DFT results

Ti3S in R-3c by PET-OMat-S (machine-learned potential) → unit cell volume (hexagonal axes) 411.0 Å³, number of atoms in the cell 24
PdPt2Se4 in Fd-3m, cubic by r2SCAN meta-GGA → unit cell volume 1175 Å³, number of formula units Z 8